Simulation summary

Within PBEsol+DMFT, orthorhombic intermetallic Pd3Al5 (Pmmm) (same cell size and shape as Ag3Al5) is found to have a largest lasting moment of a d shell in the paramagnet of 0.023 μB, a largest instantaneous moment of a d shell of 0.715 μB and a mass enhancement of the quasiparticles of 1.010.